Simulation summary

## ScCrCl6 (C2)
r2SCAN+U+rVV10 results
electric field gradient (EFG) Vzz at scandium nuclei: 0.71 ×10²¹ V/m²
asymmetry parameter η of the Sc EFG tensor: 0.29
magnitude of e²qQ/h at the Sc site: 3.80 MHz
highest-frequency Sc NQR line: 0.808 MHz
electric field gradient (EFG) Vzz at chromium nuclei: -0.28 ×10²¹ V/m²
asymmetry parameter η of the Cr EFG tensor: 0.52